Calculated properties

trigonal TlGaSSe (P3m1) by r2SCAN+D3(BJ) -> elastic tensor component C13 14.03 GPa, elastic tensor component C33 24.69 GPa, elastic tensor component C44 11.00 GPa, polycrystalline Poisson's ratio ν (Hill average) 0.252
tetragonal Sc₂TiGa (P4/mmm) by PBEsol -> elastic tensor component C13 75.07 GPa, elastic tensor component C33 107.7 GPa, elastic tensor component C44 85.01 GPa, orientationally averaged unscreened plasma frequency 3.632 eV, Drude ħω_p (ab-plane component) 4.001 eV, c-axis Drude plasma frequency 2.748 eV